Crystal & Symmetry & System & Method & Remark & Result \\
\hline
wurtzite-derived Mg$_2$PN$_3$ & - & - & r2SCAN & - & maximum squared thickness-shear coupling factor 24.0 %; highest e$_{31}$,f under substrate clamping 2.29 C m⁻²; maximum harvesting FOM (e$_{31}$,f)²/(ε_0ε_r) 35.9 GPa \\
Na2Ca3B5O8(SO4)2(OH)2Cl & C2/c & - & r2SCAN & - & phonon free energy F$_{ph}$(50 K) 112 meV/atom; phonon free energy F$_{ph}$(100 K) 111 meV/atom; phonon free energy F$_{ph}$(200 K) 103 meV/atom; phonon free energy F$_{ph}$(298 K) 90 meV/atom; phonon free energy F$_{ph}$(600 K) 20 meV/atom; phonon free energy F$_{ph}$(1000 K) -121 meV/atom \\
V$_{12}$Al$_3$C$_8$ & P6$_3$/mcm & - & r2SCAN & - & worst-axis ρ$_{0λ}$ 81.5 ×10⁻¹⁶ Ω m² \\
ThCu$_4$Hg & F-43m & - & r2SCAN & - & theoretical electronic band gap 0.20 eV \\
Ti$_2$NiAs$_2$ & P6$_3$/mmc & - & r2SCAN & - & 11 component of the elastic stiffness tensor in Voigt notation 257 GPa; 12 component of the elastic stiffness tensor in Voigt notation 143 GPa; 13 component of the elastic stiffness tensor in Voigt notation 101 GPa; 33 component of the elastic stiffness tensor in Voigt notation 155 GPa; 44 component of the elastic stiffness tensor in Voigt notation 80.6 GPa \\
HgZn2Se3 & Cc & - & strained cells' levels (r²SCAN, without spin-orbit coupling) & - & hole deformation potential Ξ$_h$ 2.4 eV \\
MgRhPdCu & F-43m & - & r2SCAN & - & reflectance at 450 nm 58 %; reflectance at 550 nm 61 %; reflectance at 633 nm 62 %; reflectance at 650 nm 62 % \\
Ti$_4$MoAu$_3$ & P4/mmm & - & r2SCAN & - & unscreened plasma frequency 3.89 eV; v$_F$,rms 3.36 ×10⁵ m/s; bulk resistivity × electron mean free path 12.5 ×10⁻¹⁶ Ω m²; plasma frequency along the direction where it is lowest 2.84 eV; highest plasma frequency ω$_p$ in any direction 4.31 eV; product of bulk resistivity and mean free path (ρ$_{0λ}$) along the optimal axis 10.7 ×10⁻¹⁶ Ω m² \\
MoO3-II & P21/m & interstitial Li & DD-RSH-CAM & further charges may be stable & zero-phonon transition energy for hole capture by the q = 0 defect 3.64 eV; Franck-Condon shift d$_{FC}$ for capture of a hole by a center of charge 0 1.07 eV; E$_{em}$ (radiative h⁺ capture, initial charge 0) 2.57 eV; emission bandwidth at 300 K for hole capture by a center of charge 0 0.73 eV \\
double perovskite Sr$_2$CuWO$_6$(001) & - & top layer a half layer of Sr, then O & r2SCAN & - & E$_{surf}$ 1.18 J m-2 \\
Sc5Ni4Al & P4/mmm & - & r2SCAN & - & Sc–Ni nearest-neighbor distance 2.70 angstrom; Sc–Al nearest-neighbor distance 2.95 angstrom \\
Mg5ZnGa2 & P63/mmc & - & r2SCAN & - & Zn–Ga nearest-neighbor distance 2.52 angstrom; Mg–Zn nearest-neighbor distance 2.67 angstrom; Mg–Ga nearest-neighbor distance 2.77 angstrom \\
Sc$_5$Ag$_4$Si & P4/mmm & - & PET-OMat-S (machine-learned potential) & - & C44 33.64 GPa; ν$_H$ 0.421 \\
La$_3$MgAlS$_7$ & P6$_3$ & at 300 K & r2SCAN & - & upper cut-off frequency enclosing 50% of the integrated spectral thermal conductivity κ(ω) for 100 nm grains 47 cm^-1; upper cut-off frequency enclosing 90% of the integrated spectral thermal conductivity κ(ω) for 100 nm grains 165 cm^-1 \\
AgCuSnTe$_3$ & P2$_1$/m & - & r²SCAN+rVV10 & - & closest Cu–Cu contact distance 2.51 angstrom; Cu–Te nearest-neighbor distance 2.58 angstrom; Ag–Te nearest-neighbor distance 2.87 angstrom; Cu–Sn nearest-neighbor distance 2.98 angstrom \\
Ca$_6$Cu$_2$Sn$_7$(201) & C2/m & top layer Ca, then Ca and Ca & r2SCAN & - & WF 2.75 eV \\